Calculated properties

r2SCAN+SOC run on Ti3Rh6Sn2Ge [Immm] finished: unit cell volume (Z = 2) = 361.1 Å³, volume per atom = 15.05 Å³
rigid-ion Morse (force field) run on O8 Si3 Zr1 [No. 21] (remark: doubtful: it relaxed to a cell whose proportions differ from the given one's by over 8%) finished: volume of the unit cell (Z = 2) = 249.9 Å³
r2SCAN+rVV10 run on Au2 S4 Sc2 Sn1 [No. 6] finished: cell volume V (9 atoms) = 193.8 Å³
r²SCAN run on Ag3AsSe4 [P-43m] finished: cell volume V = 209.0 Å³, number of atoms in the cell = 8, volume per atom = 26.13 Å³